Simulation summary

| compound | space group | theory | result |
|---|---|---|---|
| Ru4Ta3V | #47 | r²SCAN | mean Bader basin volume V_Bader of Ta 13.2 Å³; mean Bader basin volume V_Bader of V 10.4 Å³; mean Bader basin volume V_Bader of Ru 18.1 Å³ |
| Ni6SbZn | #187 | r²SCAN | mean Bader basin volume V_Bader of Ni 11.3 Å³; mean Bader basin volume V_Bader of Zn 11.1 Å³; mean Bader basin volume V_Bader of Sb 15.8 Å³ |
| NaSrInCl6 | P-31c | r2SCAN+rVV10 | mean Bader basin volume V_Bader of Na 9.7 Å³; mean Bader basin volume V_Bader of Sr 18.9 Å³; mean Bader basin volume V_Bader of In 13.5 Å³; mean Bader basin volume V_Bader of Cl 33.5 Å³ |
| PtIn3 | Cmcm | r²SCAN | mean Bader basin volume V_Bader of Pt 24.2 Å³; mean Bader basin volume V_Bader of In 20.7 Å³ |
| CaCo4P4Zr | #123 | r²SCAN | mean Bader basin volume V_Bader of Ca 11.7 Å³; mean Bader basin volume V_Bader of Zr 13.2 Å³; mean Bader basin volume V_Bader of Co 11.1 Å³; mean Bader basin volume V_Bader of P 15.9 Å³ |
| AgBr5InTl | #15 | r2SCAN+rVV10 | mean Bader basin volume V_Bader of Tl 32.7 Å³; mean Bader basin volume V_Bader of Ag 21.9 Å³; mean Bader basin volume V_Bader of In 19.4 Å³; mean Bader basin volume V_Bader of Br 38.4 Å³ |
| F6HfIn2 | #164 | r2SCAN+rVV10 | mean Bader basin volume V_Bader of In 30.0 Å³; mean Bader basin volume V_Bader of Hf 9.8 Å³; mean Bader basin volume V_Bader of F 17.0 Å³ |
| YZn10Zr | #47 | r²SCAN | mean Bader basin volume V_Bader of Y 16.5 Å³; mean Bader basin volume V_Bader of Zr 17.1 Å³; mean Bader basin volume V_Bader of Zn 15.8 Å³ |
| AlCaIr2La | #44 | r²SCAN | mean Bader basin volume V_Bader of Ca 13.4 Å³; mean Bader basin volume V_Bader of La 22.0 Å³; mean Bader basin volume V_Bader of Ir 30.6 Å³; mean Bader basin volume V_Bader of Al 10.2 Å³ |
| Ca2Cu3NiSb4 | #115 | r²SCAN | mean Bader basin volume V_Bader of Ca 15.0 Å³; mean Bader basin volume V_Bader of Ni 16.6 Å³; mean Bader basin volume V_Bader of Cu 16.6 Å³; mean Bader basin volume V_Bader of Sb 28.6 Å³ |
| Cl2CsF8Rb | #82 | r²SCAN | mean Bader basin volume V_Bader of Cs 36.6 Å³; mean Bader basin volume V_Bader of Rb 26.6 Å³; mean Bader basin volume V_Bader of Cl 14.3 Å³; mean Bader basin volume V_Bader of F 15.3 Å³ |
| MgScZn4 | #191 | r²SCAN | mean Bader basin volume V_Bader of Sc 11.7 Å³; mean Bader basin volume V_Bader of Mg 6.6 Å³; mean Bader basin volume V_Bader of Zn 20.6 Å³ |